Within PET-OMAD-S (machine-learned potential), BaPtS (space group P6_3/mmc, #194) is found to have a Voigt–Reuss–Hill shear modulus of 37.20 GPa, an isotropic Young's modulus in the Voigt–Reuss–Hill (VRH) scheme of 96.61 GPa, an elastic stiffness constant C11 of 153.4 GPa, an elastic stiffness constant C12 of 79.07 GPa, an elastic stiffness constant C13 of 38.43 GPa and an elastic stiffness constant C33 of 118.5 GPa. Within r²SCAN, Cr2O (space group Pbcn, #60) (on the lattice of Cr2N) is found to have a ΘD (elastic) of 567.8 K.